Simulation summary

[optB88-vdW] WNbS2Se2 (P3m1): unit cell volume = 124.3 Å³, number of atoms in the cell = 6
[PBE] alpha-FeSO4 (Cmcm): unit cell volume (Z = 4) = 290.8 Å³
[BEEF-vdW] CdNbIr2 (P4/mmm): unit cell volume = 68.06 Å³, number of atoms in the cell = 4
[PBEsol] ordered Sr0.75Ca0.25O (Pm-3m): unit cell volume (8 atoms) = 128.5 Å³
[SevenNet-0 (machine-learned potential)] Fe2NiNO (I4mm): unit cell volume (Z = 2) = 95.97 Å³
[PET-OMat-S+D3(BJ) (machine-learned potential)] Mg4BiPN6 (Cm): unit cell volume = 302.8 Å³, number of formula units Z = 2, volume per atom = 12.62 Å³
[PBEsol] HfTiMoPt (P4mm): unit cell volume = 65.88 Å³, number of atoms in the cell = 4, volume per atom = 16.47 Å³
[rev-vdW-DF2] Zr2ZnGa3 (R-3m): unit cell volume (hexagonal axes) = 302.9 Å³, number of atoms in the cell = 18